Mg<sub>5</sub>Pd<sub>4</sub>Zn (space group P4/mmm)
functional: r2SCAN
volume of the conventional unit cell: 159.9 Å³
number of formula units Z: 1

hcp Ag (space group P6<sub>3</sub>/mmc)
functional: HSE06
unit-cell volume: 35.49 Å³
number of atoms in the cell: 2